First-principles data

Crystal  Space group  Case  Functional  Remark  Result
C2H4S2  Pna21  +2.25% shear deformation between [010] and [100]  rVV10  doubtful: the cell may not be fully relaxed  energy relative to the unstrained cell 0.071 meV/atom
2H-copper aluminum dioxide  -  (10-10)-plane biaxial strain: +1%  SevenNet-0 (machine-learned potential)  -  energy relative to the unstrained cell 2.766 meV/atom; mean in-plane stress, positive in tension 4.262 GPa